Simulation summary

V2Co9Al in P4/mmm by DFT (r2SCAN) → elastic shear modulus 81.6 GPa, modulus of elasticity in tension 215 GPa, Poisson's ratio ν 0.32, theoretical density 8.29 g/cm3, bulk modulus of elasticity 197 GPa, elastic anisotropy (universal index) 5.0
Yb2Au2Pb in P4/mbm by DFT (r2SCAN) → elastic shear modulus 26.3 GPa, modulus of elasticity in tension 69.7 GPa, Poisson's ratio ν 0.32, theoretical density 13 g/cm3, bulk modulus of elasticity 65.9 GPa, elastic anisotropy (universal index) 0.35
Au4WO5 in I4 by r²SCAN+U → elastic shear modulus 30 GPa, modulus of elasticity in tension 84 GPa
InMoF6 in R-3 by r²SCAN+U → elastic shear modulus 21.5 GPa, modulus of elasticity in tension 49.6 GPa, Poisson's ratio ν 0.16, theoretical density 4.68 g/cm3, bulk modulus of elasticity 19.5 GPa, elastic anisotropy (universal index) 5.4
YPtAs in P6_3/mmc by DFT (r2SCAN) → elastic shear modulus 43 GPa, modulus of elasticity in tension 114 GPa
TiSnGeO6 in P-31c by DFT (r2SCAN) → elastic shear modulus 115 GPa, modulus of elasticity in tension 296 GPa, Poisson's ratio ν 0.28, theoretical density 5.91 g/cm3, bulk modulus of elasticity 222 GPa, elastic anisotropy (universal index) 0.13
In2TeSe4 in I4/m by r²SCAN+rVV10 → elastic shear modulus 18 GPa, modulus of elasticity in tension 44 GPa
Ta5Nb2W5 in C2/m by DFT (r2SCAN) → elastic shear modulus 67.9 GPa, modulus of elasticity in tension 186 GPa, Poisson's ratio ν 0.37, theoretical density 16.4 g/cm3, bulk modulus of elasticity 242 GPa, elastic anisotropy (universal index) 0.18
Ni2In2Ga in Immm by DFT (r2SCAN) → elastic shear modulus 51.3 GPa, modulus of elasticity in tension 134 GPa, Poisson's ratio ν 0.31, theoretical density 8.68 g/cm3, bulk modulus of elasticity 114 GPa, elastic anisotropy (universal index) 0.24
CaNi2In2 in C2/m by DFT (r2SCAN) → elastic shear modulus 27.4 GPa, modulus of elasticity in tension 72.7 GPa, Poisson's ratio ν 0.33, theoretical density 6.41 g/cm3, bulk modulus of elasticity 70.0 GPa, elastic anisotropy (universal index) 0.73
Mo2TeSe3 in P3m1 by r²SCAN+rVV10 → elastic shear modulus 33.8 GPa, modulus of elasticity in tension 82.0 GPa, Poisson's ratio ν 0.21, theoretical density 7.06 g/cm3, bulk modulus of elasticity 38.1 GPa, elastic anisotropy (universal index) 3.3
In4BiTe2 in C2/m by r²SCAN+rVV10 → elastic shear modulus 9.6 GPa, modulus of elasticity in tension 26.3 GPa, Poisson's ratio ν 0.37, theoretical density 6.71 g/cm3, bulk modulus of elasticity 32.4 GPa, elastic anisotropy (universal index) 3.0
Ba2AuP in Fm-3m by r²SCAN+rVV10 → elastic shear modulus 25.3 GPa, modulus of elasticity in tension 63.6 GPa, Poisson's ratio ν 0.26, theoretical density 6.97 g/cm3, bulk modulus of elasticity 43.9 GPa, elastic anisotropy (universal index) 0.22
MgCdGe2As4 in I-4 by DFT (r2SCAN) → elastic shear modulus 30 GPa, modulus of elasticity in tension 78 GPa
K2Se5 in P2_12_12_1 by r²SCAN+rVV10 → elastic shear modulus 9 GPa, modulus of elasticity in tension 22 GPa
BaZnAsF in P4/nmm by DFT (r2SCAN) → elastic shear modulus 31 GPa, modulus of elasticity in tension 79 GPa
Fe7Co in Immm by DFT (r2SCAN) → elastic shear modulus 75.0 GPa, modulus of elasticity in tension 198 GPa, Poisson's ratio ν 0.32, theoretical density 8.05 g/cm3, bulk modulus of elasticity 181 GPa, elastic anisotropy (universal index) 0.99
MgZnGe2As4 in I-4 by r²SCAN+rVV10 → elastic shear modulus 35 GPa, modulus of elasticity in tension 89 GPa
Ni2CrSe4 in Imma by DFT (r2SCAN) → elastic shear modulus 32.6 GPa, modulus of elasticity in tension 85.3 GPa, Poisson's ratio ν 0.31, theoretical density 6.15 g/cm3, bulk modulus of elasticity 73.4 GPa, elastic anisotropy (universal index) 0.07
CaTaB4 in P6/mmm by DFT (r2SCAN) → elastic shear modulus 197 GPa, modulus of elasticity in tension 445 GPa, Poisson's ratio ν 0.13, theoretical density 7.06 g/cm3, bulk modulus of elasticity 198 GPa, elastic anisotropy (universal index) 0.16
NbV4Ga3 in P4/mmm by DFT (r2SCAN) → elastic shear modulus 60 GPa, modulus of elasticity in tension 156 GPa
Y2Ni2Sn in Cmmm by DFT (r2SCAN) → elastic shear modulus 34.7 GPa, modulus of elasticity in tension 92.2 GPa, Poisson's ratio ν 0.33, theoretical density 6.80 g/cm3, bulk modulus of elasticity 89.4 GPa, elastic anisotropy (universal index) 1.6
UGe2 in Cmmm by DFT (r2SCAN) → elastic shear modulus 56.5 GPa, modulus of elasticity in tension 138 GPa, Poisson's ratio ν 0.22, theoretical density 9.99 g/cm3, bulk modulus of elasticity 78.4 GPa, elastic anisotropy (universal index) 0.87
NbVW4 in P4/mmm by DFT (r2SCAN) → elastic shear modulus 120 GPa, modulus of elasticity in tension 313 GPa, Poisson's ratio ν 0.31, theoretical density 15.5 g/cm3, bulk modulus of elasticity 274 GPa, elastic anisotropy (universal index) 0.16
Cu4In3AlSe8 in P1 by DFT (r2SCAN) → elastic shear modulus 25.1 GPa, modulus of elasticity in tension 66.6 GPa, Poisson's ratio ν 0.33, theoretical density 5.48 g/cm3, bulk modulus of elasticity 63.7 GPa, elastic anisotropy (universal index) 0.90
CaTi2O4 in I4_1/a by r²SCAN+U → elastic shear modulus 36 GPa, modulus of elasticity in tension 99 GPa
YCo5P3 in Pnma by DFT (r2SCAN) → elastic shear modulus 117 GPa, modulus of elasticity in tension 294 GPa, Poisson's ratio ν 0.25, theoretical density 7.29 g/cm3, bulk modulus of elasticity 197 GPa, elastic anisotropy (universal index) 0.05
LaMo2O6 in P2_1 by r²SCAN+U → elastic shear modulus 46 GPa, modulus of elasticity in tension 124 GPa
Ti3MoGa2C2 in P3m1 by DFT (r2SCAN) → elastic shear modulus 124 GPa, modulus of elasticity in tension 298 GPa, Poisson's ratio ν 0.20, theoretical density 6.24 g/cm3, bulk modulus of elasticity 166 GPa, elastic anisotropy (universal index) 0.02
V6AuAl in Pm-3 by DFT (r2SCAN) → elastic shear modulus 77.2 GPa, modulus of elasticity in tension 196 GPa, Poisson's ratio ν 0.27, theoretical density 7.71 g/cm3, bulk modulus of elasticity 141 GPa, elastic anisotropy (universal index) 0.18
Cr4Ga2CN in P-3m1 by DFT (r2SCAN) → elastic shear modulus 105 GPa, modulus of elasticity in tension 254 GPa, Poisson's ratio ν 0.21, theoretical density 6.66 g/cm3, bulk modulus of elasticity 143 GPa, elastic anisotropy (universal index) 0.09
InNb4Te4Se4 in R3m by r²SCAN+rVV10 → elastic shear modulus 17.1 GPa, modulus of elasticity in tension 46.7 GPa, Poisson's ratio ν 0.36, theoretical density 6.35 g/cm3, bulk modulus of elasticity 56.8 GPa, elastic anisotropy (universal index) 1.6